Simulation summary

NaGaBr4 (sodium tetrabromogallate) (space group P212121, No. 19) by r2SCAN+rVV10 => volume of the conventional unit cell 716.9 Å³, number of formula units Z 4
LiCdAlS3 (space group Cm) by PBEsol => volume of the conventional unit cell (12 atoms) 252.8 Å³